Calculated properties

triclinic C15H17N3O2S (space group P-1, triclinic) was studied in DFT-HSE06, where its calculated VBM–CBM gap equals 2.01 eV.